DFT results

TlNaF4 (space group P3121, no. 152) by r2SCAN meta-GGA -> largest longitudinal component of the piezoelectric stress tensor in any direction 0.03 C m⁻², longitudinal d_max 0.7 pC/N, highest shear-mode piezoelectric charge coefficient 1.4 pC/N, magnitude of dh 0.0 pC/N, maximum longitudinal piezoelectric voltage coefficient g33* 9.3 mV m/N, maximum thickness-mode electromechanical coupling coefficient k_t² 0.0 %
InGaS3 (space group Cmc21) by r2SCAN+rVV10 and r2SCAN -> largest longitudinal component of the piezoelectric stress tensor in any direction 0.24 C m⁻², magnitude of dh 0.7 pC/N, maximum thickness-mode electromechanical coupling coefficient k_t² 0.4 %, largest effective e31 of a substrate-clamped film 0.20 C m⁻², maximum thin-film energy harvesting figure of merit 0.5 GPa
In2GeS (space group I-42d, no. 122) by r2SCAN+rVV10 and r2SCAN -> largest longitudinal component of the piezoelectric stress tensor in any direction 0.17 C m⁻², longitudinal d_max 2.7 pC/N, highest shear-mode piezoelectric charge coefficient 5.6 pC/N, magnitude of dh 0.0 pC/N, maximum longitudinal piezoelectric voltage coefficient g33* 18.0 mV m/N, maximum thickness-mode electromechanical coupling coefficient k_t² 0.2 %
MgBiO3 (space group R3, no. 146) by r2SCAN meta-GGA -> largest longitudinal component of the piezoelectric stress tensor in any direction 0.73 C m⁻², longitudinal d_max 3.6 pC/N, highest shear-mode piezoelectric charge coefficient 5.4 pC/N, magnitude of dh 5.5 pC/N, maximum longitudinal piezoelectric voltage coefficient g33* 19.1 mV m/N, maximum thickness-mode electromechanical coupling coefficient k_t² 1.5 %
MnV5O12 (space group C2) by r2SCAN+U and HSE06 -> largest longitudinal component of the piezoelectric stress tensor in any direction 0.34 C m⁻², longitudinal d_max 3.7 pC/N, highest shear-mode piezoelectric charge coefficient 6.3 pC/N, magnitude of dh 3.0 pC/N, maximum longitudinal piezoelectric voltage coefficient g33* 39.6 mV m/N, maximum thickness-mode electromechanical coupling coefficient k_t² 1.3 %
GaFeSr2O5 (space group Cmc21, no. 36) by r2SCAN+U and HSE06 -> largest longitudinal component of the piezoelectric stress tensor in any direction 0.54 C m⁻², longitudinal d_max 3.6 pC/N, highest shear-mode piezoelectric charge coefficient 5.5 pC/N, magnitude of dh 3.1 pC/N, maximum longitudinal piezoelectric voltage coefficient g33* 29.9 mV m/N, maximum thickness-mode electromechanical coupling coefficient k_t² 1.8 %
Sm3Si6N11 (space group P4bm) by r2SCAN meta-GGA -> largest longitudinal component of the piezoelectric stress tensor in any direction 1.49 C m⁻², longitudinal d_max 4.7 pC/N, highest shear-mode piezoelectric charge coefficient 6.5 pC/N, magnitude of dh 5.2 pC/N, maximum longitudinal piezoelectric voltage coefficient g33* 44.5 mV m/N, maximum thickness-mode electromechanical coupling coefficient k_t² 6.8 %
AlGaMgTe2Se2 (space group C2, no. 5) by r2SCAN+rVV10 and r2SCAN -> largest longitudinal component of the piezoelectric stress tensor in any direction 0.16 C m⁻², longitudinal d_max 2.8 pC/N, highest shear-mode piezoelectric charge coefficient 6.5 pC/N, magnitude of dh 0.2 pC/N, maximum longitudinal piezoelectric voltage coefficient g33* 36.3 mV m/N, maximum thickness-mode electromechanical coupling coefficient k_t² 0.4 %